formula	symmetry	functional	remark	result
orthorhombic CrPrSb3	Pbcm	PBE	-	unit-cell volume 508.4 Å³; number of formula units Z 4
rhombohedral W2MnLa2Ra2O12	R-3m	r2SCAN+U	-	conventional cell volume (hexagonal axes, Z = 3) 802.0 Å³
cubic caesium (Cs)	Fm-3m	r2SCANh	-	unit cell volume (4 atoms) 497.9 Å³
orthorhombic Mo3Ge4Si2	C222	PET-MAD-S 1.6 (machine-learned potential)	-	unit cell volume 259.2 Å³; number of atoms in the cell 18
2H-WSSe	P63mc	LDA	-	cell volume 109.9 Å³; number of formula units Z 2; volume per atom 18.32 Å³
Ba4Ag3Al	Pmm2	r2SCAN	-	cell volume V (Z = 1) 294.2 Å³
MgZn3O4	R3m	PBEsol	-	unit-cell volume (hexagonal axes, 24 atoms) 283.1 Å³
rhombohedral YIn2Sc2N5	R3m	PBEsol	-	unit-cell volume (hexagonal axes) 369.7 Å³; number of atoms in the cell 30; volume per atom 12.32 Å³
Au2CuAl	P4/mmm	LAK	-	unit cell volume 63.99 Å³; number of formula units Z 1
rhombohedral Mg2GeZnO4	R3m	PBE	-	volume of the unit cell (hexagonal axes) 257.3 Å³; number of formula units Z 3
tetragonal BeHgTe2	I-42d	r2SCAN	-	conventional cell volume 450.6 Å³; number of atoms in the cell 16; volume per atom 28.16 Å³
AgSbO3	R-3c	r2SCAN	-	cell volume (hexagonal axes) 357.0 Å³; number of atoms in the cell 30
tetragonal Au5MnSb	P4/mmm	MACE-MPA-0 (machine-learned potential)	-	unit cell volume 141.1 Å³; number of atoms in the cell 7
triclinic Cd2Ba2Se3SO16	P1	PBEsol	-	volume of the conventional unit cell (24 atoms) 341.5 Å³; volume per atom 14.23 Å³
Ba3TaO6	C2/m	r2SCAN	-	volume of the unit cell 350.0 Å³; number of formula units Z 2
trigonal VNb3TaN5	P3m1	PET-OMat-S (machine-learned potential)	-	cell volume V (10 atoms) 106.2 Å³; volume per atom 10.62 Å³
wurtzite ZnTe	P63mc	PBEsol	-	conventional cell volume 111.0 Å³; number of formula units Z 2
rhombohedral FeAsF6	R-3	r2SCANh	not the ground state	volume of the conventional unit cell (hexagonal axes) 323.3 Å³; number of atoms in the cell 24
Co2In2Si3	R-3m	r2SCAN	-	conventional cell volume (hexagonal axes, 126 atoms) 2041 Å³
tetragonal AuMoZrHf	P4mm	r2SCAN	-	conventional cell volume (4 atoms) 75.84 Å³
hexagonal GaV6ScGe5	P-6m2	PBE	-	volume of the unit cell 200.2 Å³; number of atoms in the cell 13
cubic RhMoTi2	Fm-3m	vdW-DF3-opt1	-	unit cell volume (Z = 4) 236.0 Å³
orthorhombic TiZrSi4	Amm2	PBEsol	-	cell volume 181.7 Å³; number of atoms in the cell 12
Zn3AlPAs2	P-6m2	r2SCAN	-	cell volume 136.9 Å³; number of formula units Z 1
trigonal CSi2	P3m1	LDA	-	unit cell volume 144.1 Å³; number of atoms in the cell 12
rhombohedral PdCo5Fe	R3m	MACE-MPA-0 (machine-learned potential)	-	unit-cell volume (hexagonal axes, 21 atoms) 250.1 Å³
monoclinic CuNaRbAs	P2_1/m	HSE06	-	unit cell volume (8 atoms) 228.6 Å³; volume per atom 28.58 Å³
tetragonal Ga5As4Sb	I-4m2	PET-MAD-S 1.6 (machine-learned potential)	-	volume of the unit cell (20 atoms) 479.5 Å³
tetragonal Hg5Ge2Se8	P-4	r2SCAN	-	volume of the conventional unit cell (Z = 1) 483.3 Å³
monoclinic Pt2Ta2SSe7	Pm	PBE+D3(BJ)	-	unit-cell volume 247.4 Å³; number of formula units Z 1
orthorhombic Zn2SSe	Ima2	AM05	-	volume of the unit cell (32 atoms) 668.0 Å³
hexagonal IrLa3Sb5	P6_3/mcm	r2SCAN+rVV10	-	unit cell volume 490.7 Å³; number of formula units Z 2